First-principles data

O4 Ru1 Zr1 in I4₁md, no. 109
functional: HSE06
unit cell volume (24 atoms): 279.6 Å³

Ir3 Pt1 Si4 Zr2 in P4̄m2, no. 115
functional: r2SCAN
unit cell volume: 157.8 Å³
number of atoms in the cell: 10

Ge3 N8 Si3 in Pm, no. 6
functional: LDA
unit cell volume: 157.9 Å³
number of formula units Z: 1

Al1 In1 La1 Pd4 in I4̄m2, no. 119
functional: PET-OMat-S (machine-learned potential)
unit cell volume (14 atoms): 261.7 Å³

Ba1 In2 La2 S7 in Pbam, no. 55
functional: r²SCAN0
unit cell volume: 593.0 Å³
number of formula units Z: 2
volume per atom: 24.71 Å³

Ca1 O6 Sr1 Zr2 in P4/mmm, no. 123
functional: PBEsol
unit cell volume: 139.6 Å³
number of formula units Z: 1
volume per atom: 13.96 Å³

Mo2 Re1 S8 Ta1 in Imm2, no. 44
functional: PBE+D3(BJ)
unit cell volume: 419.6 Å³
number of atoms in the cell: 24

Co2 Ge1 Ti1 in I4/mmm, no. 139
functional: PET-OMat-S (machine-learned potential)
unit cell volume: 99.53 Å³
number of formula units Z: 2
volume per atom: 12.44 Å³

CsZnPdF5 in Imma
functional: r²SCAN+rVV10
unit cell volume (Z = 4): 508.2 Å³
volume per atom: 15.88 Å³

Hf4In2BO in P-3m1
functional: PBEsol
unit cell volume (8 atoms): 140.4 Å³

A15 Mo₃Si
functional: PBEsol
unit cell volume: 115.0 Å³
number of atoms in the cell: 8

Ba3 Ca4 Sb4 Sr1 in Amm2, no. 38
functional: r2SCAN
unit cell volume (24 atoms): 890.6 Å³
volume per atom: 37.11 Å³

Ca3SiO in Pm-3m
functional: SCAN
unit cell volume: 103.5 Å³
number of formula units Z: 1

Au1 K1 Mn1 S2 in I4̄m2, no. 119
functional: PBEsol
remark: not the ground state
unit cell volume (Z = 2): 215.8 Å³

Ag1 La10 Pb6 Zn1 in P3̄1m, no. 162
functional: r²SCAN+SOC
unit cell volume: 582.2 Å³
number of formula units Z: 1

Ir1 Mo3 in Pm3̄n, no. 223
functional: LDA
unit cell volume (8 atoms): 118.4 Å³

As2 Ga4 N1 Sb1 in R3m, no. 160
functional: PBEsol
unit cell volume (hexagonal axes, 24 atoms): 506.8 Å³

Co3 Ni1 O8 in Cmc2₁, no. 36
functional: r²SCAN+U
unit cell volume: 450.2 Å³
number of atoms in the cell: 48
volume per atom: 9.380 Å³

ikunolite (Bi₄S₃)
functional: LDA
unit cell volume (hexagonal axes, Z = 3): 567.5 Å³

Cr1 N1 Y2 in C2/m, no. 12
functional: HSE06
unit cell volume: 166.7 Å³
number of formula units Z: 2

B2 Hf1 Ni2 in Fmmm, no. 69
functional: HSE12s
unit cell volume (20 atoms): 200.6 Å³

HfSe2 in R-3m
functional: vdW-DF3-opt2
unit cell volume (hexagonal axes, Z = 3): 229.7 Å³

As3 Na1 Zn4 in P4/mmm, no. 123
functional: r2SCAN
unit cell volume (Z = 1): 165.7 Å³

Pb3 S8 Si1 in R3̄m, no. 166
functional: LDA
unit cell volume (hexagonal axes, Z = 3): 836.8 Å³